{"compound": "orthorhombic Au2Gd", "space_group": "Fddd", "method": "r2SCAN", "unit cell volume [Å³]": 526.6, "number of formula units Z": 8}
{"compound": "triclinic C10H8Cl2N2OSV", "space_group": "P-1", "method": "r2SCAN+rVV10", "cell volume [Å³]": 604.5, "number of atoms in the cell": 50}
{"compound": "rhombohedral Ga2Li3", "space_group": "R-3m", "method": "r2SCAN", "remark": "doubtful", "conventional cell volume (hexagonal axes) [Å³]": 221.8, "number of atoms in the cell": 15}
{"compound": "B2 MgPd", "method": "EAM (force field)", "unit cell volume (Z = 1) [Å³]": 35.90, "volume per atom [Å³]": 17.95}
{"compound": "trigonal Hg5PbSeTe5", "space_group": "P3m1", "method": "MACE-MPA-0 (machine-learned potential)", "unit-cell volume (Z = 1) [Å³]": 454.9}
{"compound": "ScTaO4", "space_group": "Cmmm", "method": "MACE-MPA-0 (machine-learned potential)", "conventional cell volume (Z = 2) [Å³]": 146.0}
{"compound": "monoclinic GaLiKI3", "space_group": "P2_1/m", "method": "r2SCAN+rVV10", "conventional cell volume [Å³]": 451.6, "number of atoms in the cell": 12}
{"compound": "tetragonal Li2AgPSe4", "space_group": "I-42m", "method": "SCAN0", "volume of the conventional unit cell [Å³]": 365.3, "number of atoms in the cell": 16}
{"compound": "hexagonal AuPdCa2P2", "space_group": "P-6m2", "method": "SCAN", "volume of the unit cell (6 atoms) [Å³]": 120.7}
{"compound": "orthorhombic Al2AcN3", "space_group": "Cmc2_1", "method": "r2SCAN", "unit cell volume [Å³]": 326.6, "number of atoms in the cell": 24}
{"compound": "orthorhombic ordered Ga0.5Al0.5N", "space_group": "Pmn2_1", "method": "PBEsol", "volume of the conventional unit cell (8 atoms) [Å³]": 87.28, "volume per atom [Å³]": 10.91}
{"compound": "orthorhombic GaAgAu4", "space_group": "Cmmm", "method": "MS-PBEl", "cell volume [Å³]": 201.3, "number of formula units Z": 2, "volume per atom [Å³]": 16.78}